Calculated properties

trigonal SnSi$_{11}$ (space group P3m1)
functional: DFT-PBEsol
elastic constant C33: 195.0 GPa
elastic constant C44: 42.54 GPa
Poisson's ratio (Hill average): 0.258
Vickers hardness (empirical estimate): 7.538 GPa
longitudinal speed of sound in a polycrystal: 7.375 km/s
transverse speed of sound in a polycrystal: 4.211 km/s

KYW2O8 (space group C2/c), at 600 K
functional: DFT-r2SCAN
cubic forces at classical thermal displacements percent of harmonic: 20
four phonon percent of heat carrying phonons scattering: 17
tunnelling percent of conductivity: 33

tetragonal Y$_5$AuZn$_2$ (space group I4/mcm)
functional: DFT-r2SCAN
electrons per atom (filled shells, Y 4d): 2.2
band centre from the Fermi level (filled shells, Y 4d): -1.37 eV
electrons per atom (filled shells, Au 5d): 9.5
band centre from the Fermi level (filled shells, Au 5d): -4.94 eV
electrons per atom (filled shells, Zn 3d): 9.9
band centre from the Fermi level (filled shells, Zn 3d): -7.21 eV

tetragonal NbMoAl$_6$ (space group P4/mmm)
functional: DFT-r2SCAN
volume: 15.3 Å³/atom